Calculated properties

HSE run on β-silicon nitride (P63/m, #176), B–H complex (B(Si)–H(i)) finished: binding energy of the complex for Fermi energy at the valence band edge (isolated defects minus complex) = 0.39 eV, binding energy of the complex for Fermi energy at mid-gap (isolated defects minus complex) = 1.20 eV, binding energy of the complex for Fermi energy at the conduction band edge (isolated defects minus complex) = -0.38 eV, binding energy of the complex for neutral pair from neutral constituents (isolated defects minus complex) = 4.35 eV
r²SCAN run on HZO (HfZrO4) (Pc, #7), La–Mg complex (La(Hf)–Mg(Hf)), ordered alloy (remark: the host may rearrange around La_Hf–Mg_Hf(+1); the host may rearrange around Mg_Hf(+1); a lower state of Mg_Hf(+1) may be missing) finished: binding energy of the complex for (La(Hf)-Mg(Hf))[+] from La(Hf)[0] + Mg(Hf)[+] (isolated defects minus complex) = 1.19 eV
HSE run on silicon (Si), Sb–Si complex (Sb(Si)–Si(i)) finished: binding energy of the complex for Fermi energy at the valence band edge (isolated defects minus complex) = -0.71 eV, binding energy of the complex for neutral pair from neutral constituents (isolated defects minus complex) = 0.31 eV
HSE run on cubic boron nitride, Be–C complex (Be(B)–C(B)) finished: binding energy of the complex for (Be(B)-C(B))[0] from Be(B)[-] + C(B)[+] (isolated defects minus complex) = 0.82 eV, binding energy of the complex for (Be(B)-C(B))[2-] from Be(B)[-] + C(B)[-] (isolated defects minus complex) = -0.20 eV
HSE run on indium phosphide (InP), C–Cd complex (C(P)–Cd(In)) (remark: C_P–Cd_In can rearrange into a lower defect) finished: binding energy of the complex for Fermi energy at mid-gap (isolated defects minus complex) = -0.50 eV, binding energy of the complex for Fermi energy at the conduction band edge (isolated defects minus complex) = -0.50 eV, binding energy of the complex for neutral pair from neutral constituents (isolated defects minus complex) = 0.02 eV
HSE run on monoclinic hafnium oxide (P21/c, #14), Mg–Si complex (Mg(Hf)–Si(Hf)) (remark: the host may rearrange around Mg_Hf–Si_Hf(0)) finished: binding energy of the complex for neutral pair from neutral constituents (isolated defects minus complex) = 1.21 eV
HSE run on m-zirconia, C–Mg complex (C(O)–Mg(Zr)) finished: binding energy of the complex for (C(O)-Mg(Zr))[0] from C(O)[2+] + Mg(Zr)[2-] (isolated defects minus complex) = 1.76 eV, binding energy of the complex for (C(O)-Mg(Zr))[2-] from C(O)[0] + Mg(Zr)[2-] (isolated defects minus complex) = 0.38 eV, binding energy of the complex for (C(O)-Mg(Zr))[4-] from C(O)[2-] + Mg(Zr)[2-] (isolated defects minus complex) = -1.26 eV
HSE run on gallium phosphide (GaP), N–Si complex (N(P)–Si(Ga)) finished: binding energy of the complex for (N(P)-Si(Ga))[+] from N(P)[0] + Si(Ga)[+] (isolated defects minus complex) = -0.07 eV, binding energy of the complex for (N(P)-Si(Ga))[0] from N(P)[0] + Si(Ga)[+] + e⁻ (isolated defects minus complex) = 0.40 eV, binding energy of the complex for (N(P)-Si(Ga))[-] from N(P)[0] + Si(Ga)[+] + 2 e⁻ (isolated defects minus complex) = 0.80 eV